First-principles data

Ga2Co3Ho in No. 191 was studied in r2SCAN (remark: metallic, and in good metals electrons carry most of the heat), where its bulk/shear modulus ratio equals 2.21, its longitudinal speed of sound equals 4.88 km/s, its transverse speed of sound equals 2.59 km/s, its v_m equals 2.90 km/s, its Debye temp. equals 353 K and its minimum lattice thermal conductivity equals 0.94 W/m·K.
Within r2SCAN, Mg2Na3H7 in No. 139 is found to have an energy above hull (E_hull) of 16 meV per atom, a cohesive energy (E_coh) of 2.20 eV per atom and a density of 1.46 g/cm3.
Within r2SCAN, AuV2Ti in No. 40 is found to have a plasma energy of 2.31 eV, a r.m.s. Fermi speed of 1.97 ×10⁵ m/s, an electrical resistivity times electron MFP of 19.7 ×10⁻¹⁶ Ω m², a minimum unscreened plasma frequency of 2.18 eV, an ω_p,max of 2.48 eV and a product of bulk resistivity and mean free path (ρ_0λ) along the optimal axis of 17.5 ×10⁻¹⁶ Ω m².
A neutral Te vacancy in BiNi9TeS8 in P4/mmm (Te-rich) was studied in r2SCAN, where its formation energy of the unrelaxed defect equals 1.32 eV and its total magnetic moment change ΔM equals 0.0 Bohr magnetons.